Simulation summary

hexagonal NiWP2 (P6_3/mmc)
functional: PBEsol+DMFT
largest lasting moment of a d shell in the paramagnet: 0.029 μB
largest instantaneous moment of a d shell: 0.998 μB
mass enhancement of the quasiparticles: 1.086